DFT results

With r2SCAN, we obtain for CoInTiS3 (space group P21/m) a nearest-neighbour Co–S distance of 2.23 Å, a nearest-neighbour Ti–S distance of 2.38 Å and a nearest-neighbour In–S distance of 2.87 Å. With r2SCAN, we obtain for RhPb₂F₇ (space group P2₁/c, No. 14) an effective electron mass in the b direction of 2.3 m_e, a me* (19° from [100]) of 2.7 m_e and a me* at 19° from the ab-plane normal of 4.2 m_e. Calculations on AuPd₁₁GdCa₃O₁₆ (space group Cm, No. 8) with r2SCAN yield a volume per atom of 12.2 Å3/atom. With HSE06, we obtain for an aluminum-for-germanium substitution in BaGe₂O₅ (space group Cmce, No. 64) (on the 8f position with (x, y, z) = (0, 0.17, 0.82)) (remark: further charges may be stable) an ε(0/1-) − Ev of 1.06 eV and an Ec − ε(0/1-) of 2.85 eV.